Simulation summary

formula  space group  case  theory  remark  highest stable charge state [e]
2H-MoS2  P63/mmc  Cl on S's site next to a vacancy of S  hybrid DFT (HSE06)  Cl_S–v_S(+1) has its parts in two layers; shallow levels aren't counted  1
monoclinic ZrO₂  -  N_O–Ta_Zr pair  hybrid DFT (HSE06)  N_O–Ta_Zr(+8) may not be converged; shallow levels aren't counted  8